DFT results

DFT (r2SCAN) run on NdSb2O4Cl (P4/mmm, no. 123) (remark: another spin order may be lower) finished: total spin moment = 3.00 μB/formula unit
DFT (r2SCAN) run on Zr3Be2Ge2 (Immm) finished: total spin moment = 0.00 μB/formula unit
r2SCAN+rVV10 run on Rb2HgAuCl6 (C2/m, no. 12) finished: total spin moment = 0.00 μB/formula unit
optB86b-vdW run on As2SeS2 (R-3m, no. 166) finished: total spin moment = 0.00 μB/formula unit
DFT (r2SCAN) run on chromium germanium carbide MAX phase finished: total spin moment = 0.00 μB/formula unit
r2SCAN+rVV10 run on TlAuBr4 (C2/c, no. 15) finished: total spin moment = 0.00 μB/formula unit
DFT (r2SCAN) run on VRh2Sn (I4/mmm, no. 139) (remark: other calculations of this phase find no net moment) finished: total spin moment = 1.65 μB/formula unit
hybrid DFT (HSE06) run on Ca6PbO8 (Fm-3m, no. 225) finished: total spin moment = 0.00 μB/formula unit
DFT (r2SCAN) run on barium cadmium tantalate (P-3m1, no. 164) finished: total spin moment = 0.00 μB/formula unit
DFT (r2SCAN) run on Mn2Ni2N (P4/mmm) finished: total spin moment = 0.00 μB/formula unit
rev-vdW-DF2 run on germanium disulfide (P42/nmc, no. 137) finished: total spin moment = 0.00 μB/formula unit
DFT (PBE) run on RhBe4Ga (F-43m, no. 216) finished: total spin moment = 0.00 μB/formula unit
DFT (r2SCAN) run on CoFe (Cmmm, no. 65) finished: total spin moment = 4.68 μB/formula unit
hybrid DFT (HSE06) run on Y3InO6 (Ia-3, no. 206) finished: total spin moment = 0.00 μB/formula unit
r2SCAN+U run on Ni2Co(PO4)2 (P21, no. 4) finished: total spin moment = 0.00 μB/formula unit
DFT (r2SCAN) run on La2NBr3 (C2/c, no. 15) finished: total spin moment = 0.00 μB/formula unit
DFT (LDA) run on ZnVO3 (Cmcm, no. 63) finished: total spin moment = 1.0 μB/formula unit
DFT (r2SCAN) run on Sr4Cu3Mn2O4Se4 (C222, no. 21) finished: total spin moment = 0.00 μB/formula unit
DFT (r2SCAN) run on Sc3CoCu2 (P4/mmm) finished: total spin moment = 0.00 μB/formula unit
r2SCAN+rVV10 run on Ba2TeS3 (Pmc21) finished: total spin moment = 0.00 μB/formula unit
DFT (r2SCAN) run on RhOs3Te8 (R-3, no. 148) finished: total spin moment = 0.00 μB/formula unit
r2SCAN+rVV10 run on Ag3ZrI2Cl6 (C2/m) finished: total spin moment = 0.00 μB/formula unit
DFT (r2SCAN) run on NaEuIrH6 (F-43m) finished: total spin moment = 7.00 μB/formula unit
DFT (LDA) run on Heusler Co2FeSn (Fm-3m, no. 225) finished: total spin moment = 5.13 μB/formula unit